Calculations on cubic GaMn₃N(111) in Pm3̄m (top layer N, then Mn₃Ga) with DFT (r2SCAN) yield a WF of 5.1 eV.
Calculations on tetragonal AlCa₂Ga₃Pt₄(100) in P4̄m2 (top layer CaPt₂Ga₂, then CaPt₂GaAl) with DFT (r2SCAN) yield a WF of 3.9 eV.
Calculations on monoclinic GaPdY₂(100) in P2₁/m (top layer Pd, then Y) with DFT (r2SCAN) yield a WF of 3.4 eV.
Calculations on the (0001) surface of SrTa2N2 in R-3m with DFT (r2SCAN) yield a WF of 3.2 eV.